Simulation summary

compound & space group & functional & remark & result & lab value \\
\hline
Ra$_{2}$OsO$_{6}$ & No. 225 & r2SCAN meta-GGA & - & convex hull distance ΔE$_{hull}$ 0.0 meV atom⁻¹; cohesive energy 5.16 eV atom⁻¹; ρ$_{calc}$ 8.27 g/cm^3; formation energy per atom including spin-orbit coupling -2.037 eV atom⁻¹ & - \\
Ba$_{5}$SnS$_{6}$ & No. 12 & r2SCAN+rVV10 & - & convex hull distance ΔE$_{hull}$ 55 meV atom⁻¹; cohesive energy 4.84 eV atom⁻¹; ρ$_{calc}$ 4.41 g/cm^3; formation energy per atom including spin-orbit coupling -2.086 eV atom⁻¹ & - \\
CrS$_{2}$ & No. 160 & r2SCAN+rVV10 & - & convex hull distance ΔE$_{hull}$ 177 meV atom⁻¹; cohesive energy 4.01 eV atom⁻¹; ρ$_{calc}$ 3.80 g/cm^3 & - \\
VCoAs & No. 62 & r2SCAN meta-GGA & - & convex hull distance ΔE$_{hull}$ 0.0 meV atom⁻¹; cohesive energy 4.53 eV atom⁻¹; ρ$_{calc}$ 7.95 g/cm^3 & - \\
NdTb$_{3}$S$_{6}$ & No. 11 & r2SCAN meta-GGA & 4f levels left out & convex hull distance ΔE$_{hull}$ 0.0 meV atom⁻¹; ρ$_{calc}$ 5.64 g/cm^3 & - \\
C$_{5}$H$_{18}$Cl$_{3}$N$_{5}$O$_{3}$RuS & No. 4 & r2SCAN+rVV10 & - & convex hull distance ΔE$_{hull}$ 160 meV atom⁻¹; cohesive energy 4.03 eV atom⁻¹; ρ$_{calc}$ 1.97 g/cm^3 & - \\
C$_{17}$H$_{16}$Cl$_{3}$N$_{3}$O & No. 2 & r2SCAN+rVV10 & - & convex hull distance ΔE$_{hull}$ 343 meV atom⁻¹; cohesive energy 4.81 eV atom⁻¹; ρ$_{calc}$ 1.52 g/cm^3 & - \\
CsCeCo$_{2}$Br$_{8}$ & No. 148 & r2SCAN+U+rVV10 & - & convex hull distance ΔE$_{hull}$ 64 meV atom⁻¹; ρ$_{calc}$ 4.33 g/cm^3 & - \\
CaSe$_{2}$O$_{5}$ & No. 15 & r2SCAN meta-GGA & - & convex hull distance ΔE$_{hull}$ 14 meV atom⁻¹; cohesive energy 4.22 eV atom⁻¹; ρ$_{calc}$ 3.62 g/cm^3 & - \\
NbRhSn & F-43m & r2SCAN meta-GGA & - & convex hull distance ΔE$_{hull}$ 0.0 meV atom⁻¹; cohesive energy 5.62 eV atom⁻¹; ρ$_{calc}$ 8.91 g/cm^3; formation energy per atom including spin-orbit coupling -0.578 eV atom⁻¹ & density 9.06 g/cm³ (AgAsMg type, powder, X-ray density) \\
SrSbF$_{5}$ & No. 14 & r2SCAN meta-GGA & - & convex hull distance ΔE$_{hull}$ 62 meV atom⁻¹; cohesive energy 4.45 eV atom⁻¹; ρ$_{calc}$ 4.40 g/cm^3; formation energy per atom including spin-orbit coupling -3.199 eV atom⁻¹ & - \\
In$_{6}$SnTe$_{10}$ & No. 5 & r2SCAN+rVV10 & - & convex hull distance ΔE$_{hull}$ 0.0 meV atom⁻¹; cohesive energy 3.01 eV atom⁻¹; ρ$_{calc}$ 5.66 g/cm^3; formation energy per atom including spin-orbit coupling -0.397 eV atom⁻¹ & - \\
NdMo2SbO9 & C2/c & r2SCAN meta-GGA & 4f levels left out & convex hull distance ΔE$_{hull}$ 0.0 meV atom⁻¹; ρ$_{calc}$ 4.64 g/cm^3; formation energy per atom including spin-orbit coupling -2.370 eV atom⁻¹ & - \\
CeY$_{2}$I$_{6}$ & No. 12 & r2SCAN+rVV10 & - & convex hull distance ΔE$_{hull}$ 39 meV atom⁻¹; cohesive energy 3.89 eV atom⁻¹; ρ$_{calc}$ 5.30 g/cm^3; formation energy per atom including spin-orbit coupling -1.448 eV atom⁻¹ & - \\
C26H18N4 & P-1 & r2SCAN+rVV10 & - & convex hull distance ΔE$_{hull}$ 216 meV atom⁻¹; cohesive energy 5.40 eV atom⁻¹; ρ$_{calc}$ 1.39 g/cm^3 & - \\
BaAlIO6 & P312 & r2SCAN meta-GGA & - & convex hull distance ΔE$_{hull}$ 0.0 meV atom⁻¹; cohesive energy 4.60 eV atom⁻¹; ρ$_{calc}$ 4.96 g/cm^3; formation energy per atom including spin-orbit coupling -1.935 eV atom⁻¹ & - \\
Zn4FeSe5 & Cm & r2SCAN meta-GGA & - & convex hull distance ΔE$_{hull}$ 33 meV atom⁻¹; cohesive energy 3.05 eV atom⁻¹; ρ$_{calc}$ 5.19 g/cm^3 & - \\
Ba$_{4}$SbSe$_{2}$Br & No. 139 & r2SCAN+rVV10 & - & convex hull distance ΔE$_{hull}$ 34 meV atom⁻¹; cohesive energy 4.40 eV atom⁻¹; ρ$_{calc}$ 4.89 g/cm^3; formation energy per atom including spin-orbit coupling -2.075 eV atom⁻¹ & - \\
K6CuF12 & R-3 & r2SCAN meta-GGA & - & convex hull distance ΔE$_{hull}$ 47 meV atom⁻¹; cohesive energy 3.30 eV atom⁻¹; ρ$_{calc}$ 2.55 g/cm^3 & - \\
C$_{6}$H$_{12}$CuN$_{6}$O$_{10}$ & No. 2 & r2SCAN+U+rVV10 & - & convex hull distance ΔE$_{hull}$ 308 meV atom⁻¹; ρ$_{calc}$ 2.09 g/cm^3 & - \\
Gd$_{2}$O$_{3}$ & No. 167 & r2SCAN meta-GGA & - & convex hull distance ΔE$_{hull}$ 49 meV atom⁻¹; cohesive energy 6.99 eV atom⁻¹; ρ$_{calc}$ 7.87 g/cm^3 & Gd2O3 (Ia-3): density 7.61 g/cm³ \\
C8H8CdN4S2 & C2/c & r2SCAN+rVV10 & - & convex hull distance ΔE$_{hull}$ 189 meV atom⁻¹; cohesive energy 4.72 eV atom⁻¹; ρ$_{calc}$ 2.06 g/cm^3 & - \\
ZnFeF$_{5}$·2H$_{2}$O & No. 74 & r2SCAN+U & - & convex hull distance ΔE$_{hull}$ 0.0 meV atom⁻¹; ρ$_{calc}$ 3.21 g/cm^3 & - \\
C$_{26}$H$_{27}$NO$_{4}$ & No. 1 & r2SCAN+rVV10 & - & convex hull distance ΔE$_{hull}$ 193 meV atom⁻¹; cohesive energy 4.97 eV atom⁻¹; ρ$_{calc}$ 1.32 g/cm^3 & - \\
Ag2FeGeSe4 & Pmn21 & r2SCAN meta-GGA & - & convex hull distance ΔE$_{hull}$ 19 meV atom⁻¹; cohesive energy 3.32 eV atom⁻¹; ρ$_{calc}$ 5.53 g/cm^3 & - \\
RbKTl$_{2}$Te$_{2}$ & No. 164 & r2SCAN+rVV10 & - & convex hull distance ΔE$_{hull}$ 23 meV atom⁻¹; cohesive energy 2.67 eV atom⁻¹; ρ$_{calc}$ 6.09 g/cm^3; formation energy per atom including spin-orbit coupling -0.736 eV atom⁻¹ & - \\
montroydite (HgO) & - & r2SCAN+rVV10 & - & convex hull distance ΔE$_{hull}$ 0.0 meV atom⁻¹; cohesive energy 2.24 eV atom⁻¹; ρ$_{calc}$ 11.23 g/cm^3; formation energy per atom including spin-orbit coupling -0.448 eV atom⁻¹ & cohesive energy 400 kJ/mol (heats of formation), density 11.23 g/cm³ (orthorhombic), formation enthalpy -90.83 kJ/mol (montroydite (red, orthorhombic), 298.15 K) \\
ordered Rb$_{0.25}$K$_{0.75}$Br & Cmmm, #65 & r2SCAN+rVV10 & - & convex hull distance ΔE$_{hull}$ 4 meV atom⁻¹; cohesive energy 3.17 eV atom⁻¹; ρ$_{calc}$ 2.99 g/cm^3 & - \\
orthorhombic LuFeO$_{3}$ & - & r2SCAN+U & - & convex hull distance ΔE$_{hull}$ 0.0 meV atom⁻¹; ρ$_{calc}$ 8.44 g/cm^3 & density 8.46 g/cm³ (single crystal, X-ray density, X-ray diffraction) \\
Cs2RbVF6 & R-3m & r2SCAN+U & - & convex hull distance ΔE$_{hull}$ 0.0 meV atom⁻¹; ρ$_{calc}$ 4.36 g/cm^3 & - \\
Ac$_{2}$MgRuO$_{6}$ & No. 225 & r2SCAN meta-GGA & - & convex hull distance ΔE$_{hull}$ 0.0 meV atom⁻¹; cohesive energy 6.07 eV atom⁻¹; ρ$_{calc}$ 8.84 g/cm^3; formation energy per atom including spin-orbit coupling -2.855 eV atom⁻¹ & - \\
LaAg$_{2}$O$_{4}$ & No. 88 & r2SCAN meta-GGA & - & convex hull distance ΔE$_{hull}$ 0.0 meV atom⁻¹; cohesive energy 4.49 eV atom⁻¹; ρ$_{calc}$ 7.20 g/cm^3 & - \\